Formula & Symmetry & Case & Method & Remark & Surface energy per unit area [J/m^2] \\
\hline
NiSeO4 (nickel selenate) & Cmcm & (111) surface plane & r2SCAN+U & - & 0.7 \\
HfZrMo & I4mm & (100) surface, 5.0 Å film & HSE06 & doubtful: it includes the strain energy of another functional's geometry & 2.0 \\
InSbS4(011) surface & P2/m & - & r2SCAN+rVV10 & - & 0.3 \\
Lu5Ga3(0001) surface & P63/mcm & - & r2SCAN & - & 1.2 \\